Simulation summary

[r2SCAN+rVV10] Cs3Sb2Br9 (cesium antimony bromide) (space group #164): enthalpy of formation = -1.35 eV per atom
[MACE-MPA-0 (machine-learned potential)] YSH (space group #187): enthalpy of formation = -1.56 eV per atom
[DFT (r2SCAN)] HgWO4 (mercury tungstate) (space group #15): enthalpy of formation = -1.71 eV per atom [lab value: formation enthalpy = -1.62 eV/atom (298 K)]
[DFT-PBEsol] Ba4SbICl4 (space group #8): enthalpy of formation = -2.15 eV per atom
[r2SCAN+U] YCuO3 (space group #62): enthalpy of formation = -2.29 eV per atom
[DFT-PBEsol] InAl4N5 (space group #160): enthalpy of formation = -1.09 eV per atom
[DFT (r2SCAN)] Co2HfIn (space group #225): enthalpy of formation = -0.30 eV per atom
[DFT (r2SCAN)] TiCoIr6 (space group P4/mmm): enthalpy of formation = -0.35 eV per atom
[hybrid DFT (HSE06)] Cd5Be3S7Te (space group #8): enthalpy of formation = -0.76 eV per atom
[r2SCAN+U] Cd3NpO6 (space group #148): enthalpy of formation = -1.98 eV per atom
[DFT (r2SCAN)] Ruddlesden-Popper Sr3Mo2O7 (space group #139): enthalpy of formation = -2.70 eV per atom
[RPA@r2SCAN] BSc3N4 (space group #44): enthalpy of formation = -1.27 eV per atom
[DFT (r2SCAN)] Pt5ZnSe (space group P4/mmm): enthalpy of formation = -0.20 eV per atom
[GAM] Be2Ge2PSbAs2 (space group #5): enthalpy of formation = 0.14 eV per atom
[r2SCAN+U+rVV10] CsMgCrCl6 (space group P312): enthalpy of formation = -1.87 eV per atom
[DFT-PBEsol] SrYRu2Si2 (space group #99): enthalpy of formation = -0.68 eV per atom
[HSE06+D3(BJ)] HfTa2VS8 (space group #10) (remark: doubtful: it includes the strain energy of another functional's geometry): enthalpy of formation = -1.38 eV per atom
[AM05] Sc4Ga2CN (space group P-3m1) (remark: doubtful: it includes the strain energy of another functional's geometry): enthalpy of formation = -0.90 eV per atom
[PET-OMat-S (machine-learned potential)] Al3As2Sb (space group Imm2): enthalpy of formation = -0.35 eV per atom
[r2SCAN+rVV10] Rb3Dy3ZrS8 (space group R-3m): enthalpy of formation = -2.11 eV per atom
[DFT (r2SCAN)] Ba2In2Sn7 (space group C2/m): enthalpy of formation = -0.27 eV per atom
[r2SCAN+rVV10] CaMgZr12O26 (space group #148): enthalpy of formation = -3.70 eV per atom
[PET-MAD-S 1.6+D3(BJ) (machine-learned potential)] KTaF6 (potassium hexafluorotantalate) (space group #166): enthalpy of formation = -3.53 eV per atom
[DFT (r2SCAN)] TaPtAl (space group #107): enthalpy of formation = -0.73 eV per atom
[DFT-PBEsol] CaYPdAg (space group #216): enthalpy of formation = -0.51 eV per atom
[MS2] MgHgTe2 (space group #38): enthalpy of formation = -0.55 eV per atom
[DFT (LDA)] Cd2Mg2STe3 (space group #25): enthalpy of formation = -0.68 eV per atom
[WC] Rb2SrCdP2 (space group #115) (remark: doubtful: it includes the strain energy of another functional's geometry): enthalpy of formation = -0.55 eV per atom
[DFT (r2SCAN)] CeHO (space group R-3m): enthalpy of formation = -2.35 eV per atom
[DFT (r2SCAN)] ZrCuIn (space group P-62m): enthalpy of formation = -0.32 eV per atom
[r2SCAN+U] La3Co2ScO9 (space group #164): enthalpy of formation = -2.97 eV per atom
[optB88-vdW] Fe5Ir (space group #123) (remark: doubtful: it includes the strain energy of another functional's geometry): enthalpy of formation = -0.02 eV per atom